We ran r2SCAN on V_Bi^0 in rhombohedral BiAlO3 (R3c) (Bi-rich limit) and found that its formation energy of the unrelaxed defect is 7.68 eV and its change in net magnetisation is 2.8 μB.
We ran LDA on Ba_K in KBe2BO3F2 (R32) (1/4 substitution) (remark: doubtful: it includes the strain energy of another functional's geometry) and found that its energy of substitution is 0.78 eV.
We ran PET-MAD-S 1.6 (machine-learned potential) on Sc2BiSe (R-3m) and found that its atomic volume is 23.5 Å³/atom.
We ran r2SCAN on Sr3InRhO6 (R-3c) and found that its heat of formation is -2.38 eV per atom.
When Ba3Ti2TaO9 (P-3m1) is calculated with r2SCAN+U, the theoretical energy gap for the semiconducting spin direction is 3.22 eV.
When scheelite-type calcium tungsten oxide (+1.5% uniaxial strain parallel to [001]) is calculated with PBEsol, the strain energy is 0.693 meV per atom and the σ_uniaxial (tensile > 0) is 1.573 GPa.
When Pb3ZnSe2Te2 (R3m) is calculated with PET-MAD-S 1.6 (machine-learned potential), the lowest zone-center optical phonon frequency (negative if imaginary) is -25.70 cm^-1.
We ran r2SCAN+rVV10 on ordered In0.75Ga0.25Sb (P-43m) (300 K) and found that its median heat-carrier MFP is 190 nm, its median velocity of the phonons responsible for heat conduction is 1.9 km s⁻¹ and its median lifetime of the phonons responsible for heat conduction is 100 ps.
We ran r2SCAN on strontium vanadate chlorapatite (Sr5V3O12Cl) and found that its B0 is 62 GPa.
When electrons in BaSn2O3 (Imma) is calculated with HSE06+SOC, the Seebeck coefficient S at T = 600 K and doping concentration 1e+18 cm⁻³ is -553 μV K⁻¹, the Seebeck coefficient S at T = 600 K and doping concentration 1e+19 cm⁻³ is -356 μV K⁻¹, the Seebeck coefficient S at T = 600 K and doping concentration 1e+20 cm⁻³ is -171 μV K⁻¹ and the Seebeck coefficient S at T = 600 K and doping concentration 1e+21 cm⁻³ is -47 μV K⁻¹.
When Sc9Se2 (Cmc21) is calculated with r2SCAN, the magnetization M is 0.01 Bohr magnetons per atom.
We ran r2SCAN on Sr3Pd2Al4 (C2/m) and found that its C44 is 19.7 GPa, its C55 is 20.9 GPa, its C66 is 26.0 GPa, its C15 is -4.8 GPa, its C25 is -6.6 GPa and its C35 is -2.1 GPa.
When Ti2Sn (P63/mmc) (-3% equibiaxial strain in (0001)) is calculated with HSE06, the lowest zone-center optical phonon frequency (negative if imaginary) is 80.61 cm^-1.
When La7Ni5In6Ge3 (P-6) is calculated with r2SCAN (remark: metallic, and in good metals electrons carry most of the heat), the B/G ratio is 2.18, the compressional wave velocity is 4.01 km s⁻¹, the sound velocity vT (shear mode) is 2.14 km s⁻¹, the vm is 2.39 km s⁻¹, the Debye temperature TD is 250 K and the lower limit of lattice thermal conductivity is 0.57 W/(m·K).
When MnTi2Te6 (P-3m1) is calculated with r2SCAN+rVV10, the orbital-resolved DOS at EF for Mn 3d (eV⁻¹ per Mn atom) is 0.33, the orbital-resolved DOS at EF for Ti 3d (eV⁻¹ per Ti atom) is 1.03, the orbital-resolved DOS at EF for Te 5s (eV⁻¹ per Te atom) is 0.010 and the orbital-resolved DOS at EF for Te 5p (eV⁻¹ per Te atom) is 0.31.
When the (100) HfRh2Al5 surface (I4/mmm) (slab thickness = 10.1 Å) is calculated with PET-MAD-S 1.6 (machine-learned potential), the surface energy γ is 2.03 J/m^2.